Simulation summary

Task: estimate the r2SCAN+D3(BJ)-ATM result for In5P4Sb (space group Cm).
Answer: cell volume 542.2 Å³, number of formula units Z 2 and volume per atom 27.11 Å³

Q: What does r²SCAN give for Rb2CuVO4 (space group Pnma)?
A: The unit cell volume (32 atoms) is 623.4 Å³.

Task: estimate the r²SCAN result for Ni3InN (space group Pm-3m).
Answer: unit-cell volume 56.50 Å³ and number of atoms in the cell 5

Q: What does HSE give for potassium hexafluoronickelate(IV) (space group Fm-3m)?
A: The volume of the conventional unit cell (Z = 4) is 552.2 Å³ and the volume per atom is 15.34 Å³.

Q: What does r²SCAN give for molybdenum?
A: The unit cell volume is 31.27 Å³, the number of atoms in the cell is 2 and the volume per atom is 15.64 Å³.

Q: What does GGA-PBEsol give for NaAlSi (space group P4/nmm)?
A: The cell volume V is 122.8 Å³ and the number of formula units Z is 2.

Q: What does r²SCAN give for Pt2NbAl (space group P63/mmc)?
A: The unit cell volume (Z = 2) is 130.2 Å³ and the volume per atom is 16.28 Å³.

Task: estimate the GGA-PBEsol result for UPd4Al (space group F-43m).
Answer: volume of the conventional unit cell (Z = 4) 401.4 Å³

Q: What does r²SCAN give for CsNbTeO6 (space group P312)?
A: The unit cell volume (9 atoms) is 165.0 Å³ and the volume per atom is 18.33 Å³.

Task: estimate the EAM (force field) result for FePt6Au (space group P4/mmm).
Answer: unit cell volume 117.6 Å³ and number of formula units Z 1

Task: estimate the rev-vdW-DF2 result for W3MoSe8 (space group Pmm2).
Answer: cell volume 252.2 Å³ and number of formula units Z 1

Task: estimate the PET-OMat-S (machine-learned potential) result for TiNiGeSi (space group Pm).
Answer: unit cell volume 115.5 Å³ and number of formula units Z 2

Task: estimate the r²SCAN result for PbSnSe2 (space group R-3m).
Answer: unit cell volume (hexagonal axes, 24 atoms) 680.9 Å³

Q: What does SevenNet-l3i5 (machine-learned potential) give for HfTiC2 (space group Pmmn)?
A: The unit-cell volume (8 atoms) is 91.57 Å³ and the volume per atom is 11.45 Å³.

Task: estimate the r2SCAN+rVV10 result for alpha-SnS (space group Pnma).
Answer: unit cell volume (Z = 4) 197.1 Å³ and volume per atom 24.63 Å³

Q: What does r2SCAN+U give for CsRa2Ni2F9 (space group R3m)?
A: The volume of the unit cell (hexagonal axes, Z = 3) is 656.9 Å³.